With r²SCAN+rVV10, we obtain for CsK3MgBr6 (space group R-3c) a net magnetic moment of 0.0 μB per atom. Calculations on La$_3$AlC$_3$ (space group Pnma) with DFT (r2SCAN) yield a net magnetic moment of 0.0 μB per atom. With r²SCAN+rVV10, we obtain for NaEu$_2$Se$_3$ (space group Immm) a net magnetic moment of 2.2 μB per atom. Calculations on Ca$_{13}$Al$_{14}$ (space group C2/m) with DFT (r2SCAN) yield a net magnetic moment of 0.0 μB per atom. With r²SCAN+U, we obtain for BaPbCr$_2$O$_5$ (space group P1) a net magnetic moment of 0.0 μB per atom. With DFT (r2SCAN), we obtain for MoNi4Rh (space group C2/m) a net magnetic moment of 0.3 μB per atom. With r²SCAN+rVV10, we obtain for C14H28N4O18S2V2 (space group P-1) a net magnetic moment of 0.0 μB per atom. Calculations on Ni$_9$GaSn$_2$ (space group P4/mmm) with DFT (r2SCAN) yield a net magnetic moment of 0.0 μB per atom. Calculations on ScZr$_2$Sn (space group P4/mmm) with DFT (r2SCAN) (remark: the magnetic order is undecided) yield a net magnetic moment of 0.0 μB per atom. With r²SCAN+U, we obtain for Nd$_2$CoMnO$_6$ (space group C2/c) (remark: 4f moments left out) a net magnetic moment of 0.6 μB per atom. With r²SCAN+rVV10, we obtain for AuZrF6 (space group P-1) a net magnetic moment of 0.0 μB per atom. With r²SCAN+U, we obtain for CsMn(HSO4)(SO4)·2H2O (space group P1) a net magnetic moment of 0.3 μB per atom. Calculations on Tb3SbSe3 (space group I4132) with r²SCAN+rVV10 (remark: 4f moments left out) yield a net magnetic moment of 0.0 μB per atom. Calculations on NaCuCdF$_6$ (space group P$\bar{3}$1c) with DFT (r2SCAN) yield a net magnetic moment of 0.2 μB per atom. Calculations on Cd$_{16}$S$_{15}$ (space group I$\bar{4}$3m) with r²SCAN+rVV10 yield a net magnetic moment of 0.0 μB per atom. With r²SCANh, we obtain for BaIn2O4 (space group P63/mmc) a net magnetic moment of 0.0 μB per atom.